Calculated properties

## Sm₂Fe₄Co₁₃ in R3m, #160
r²SCAN results
remark: 4f moments left out
total magnetic moment per atom: 1.69 μB/atom

## In₄Bi₃As in P-43m, #215
r²SCAN+rVV10 results
total magnetic moment per atom: 0.00 μB/atom

## AgInCr4Te8 in F-43m
r²SCAN+rVV10 results
total magnetic moment per atom: 0.86 μB/atom

## YHfN₂ in Pmmn, #59
r²SCAN results
total magnetic moment per atom: 0.00 μB/atom

## AuMoN in P4mm
r²SCAN results
total magnetic moment per atom: 0.00 μB/atom

## Zn2Sc2S5 in P21/c
r²SCAN+rVV10 results
total magnetic moment per atom: 0.00 μB/atom

## L21 Ir₂MnAl
r²SCAN results
total magnetic moment per atom: 0.00 μB/atom

## TiFeGe in Amm2, #38
r²SCAN results
total magnetic moment per atom: 0.00 μB/atom

## Nb₅Ga₂Sb in I4/mcm, #140
r²SCAN results
total magnetic moment per atom: 0.00 μB/atom

## In₃WO₆ in P2/c, #13
r²SCAN results
remark: the magnetic order is undecided
total magnetic moment per atom: 0.09 μB/atom

## CoBi₂O₆ in P-31m, #162, [0001] axis strained by +2.4%, remaining dimensions unchanged
r²SCAN results
remark: doubtful: two programs disagree under PBEsol
total magnetic moment per atom: 0.34 μB/atom

## ScMn₂SiC in Cmcm, #63
r²SCAN results
total magnetic moment per atom: 0.65 μB/atom

## SrCoO2F in P4/nmm
r²SCAN+U results
remark: the magnetic order is undecided
total magnetic moment per atom: 0.00 μB/atom

## Na₂YPaTe₄ in P2/m, #10
r²SCAN+rVV10 results
total magnetic moment per atom: 0.00 μB/atom

## Ba3AgPdO6 in R-3c
r²SCAN results
total magnetic moment per atom: 0.09 μB/atom

## Cu₂CoO₄ in C2/m, #12
r²SCAN results
total magnetic moment per atom: 0.43 μB/atom

## MgCdPu2O8 in Cmmm
r²SCAN results
total magnetic moment per atom: 0.00 μB/atom

## LiNd₂RuO₆ in P2₁/c, #14
r²SCAN results
remark: 4f moments left out
total magnetic moment per atom: 0.00 μB/atom

## Ca2LaCo4Ga2 in C2/m
r²SCAN results
total magnetic moment per atom: 0.53 μB/atom

## Ba₃Fe₂WO₉ in P-3m1, #164
r²SCAN+U results
total magnetic moment per atom: 0.00 μB/atom

## HfZr₂B₆ in R-3m, #166
r²SCAN+rVV10 results
total magnetic moment per atom: 0.00 μB/atom

## ErCu4Zn in F-43m, on the lattice of ScCu4Zn
HSE results
total magnetic moment per atom: 0.51 μB/atom

## FePt2Ga in I4/mmm, -1% uniaxial strain along [001]
r²SCAN results
total magnetic moment per atom: 0.86 μB/atom

## Th₂Pt₃CuAl₄ in P-4m2, #115
r²SCAN results
total magnetic moment per atom: 0.03 μB/atom